Ga3Cu3Se4S2 (space group C222) / HSE06 / calculated direct band gap: 1.54 eV / mass density: 5.14 g/cc
vacancy-ordered double perovskite HfRb2Br6, gap: HSE06, wavelength: 589, thickness: 500 / an independent-particle absorption spectrum (r²SCAN+rVV10, shifted to HSE06's gap) / calculated optical absorption edge minus bandgap: 0.14 eV / n(589 nm): 1.93 / birefringence at 589 nm: 0.000
ordered Cd0.4Zn0.6O (space group R3m), Mg_Zn (site 1 of 3), 1/9 substitution / PBE / a-axis lattice constant: 3.381 Å / lattice parameter c: 42.54 Å / mean dopant-site bond length (CN = 4): 2.020 Å / atomic volume change ΔΩ/Ω0: -0.069 %
AlBiO3 (space group R32) / PBE / mass density: 7.527 g/cc / mean nearest-neighbour distance: 2.036 Å / a-axis lattice constant: 5.530 Å / lattice parameter c: 14.19 Å / mean distance between the bismuth site and the 6 closest atoms: 2.424 Å; vs experimental value: AlBiO3 (perovskite, R3c): density 8.201 g/cm³ (from unit-cell volume)
gamma-MoC, compare: mixture / PBEsol / volume V from the PBE functional revised for solids (PBEsol): 10.16 Å3/atom / PBEsol formation energy: -0.214 eV per atom; vs experimental value: formation enthalpy -8.4 kJ/mol, or -0.0435 eV/atom (simple hexagonal, 298 K)
VKBr2F2 (space group P4/mmm) / r²SCAN+U+rVV10 / highest magnetic moment on any atom: 1.53 Bohr magnetons / saturation magnetization: 0.00 T / ferromagnetic stabilization energy relative to the lowest competing magnetic order: -2 meV per magnetic atom
Hf2ZrC2N (space group P-3m1), on the lattice of Hf2TaC2N / PBEsol / 300 K lattice-scattering resistivity in the basal plane: 7.644 uOhm cm / c-axis resistivity due to electron-phonon scattering at 300 K: 12.16 uOhm cm / λ: 0.268 / conduction-electron mean free path at 300 K: 17.86 nm
Ir2FeMn3 (space group I41md) / r²SCAN / magnetic moment per atom: 0.00 μB per atom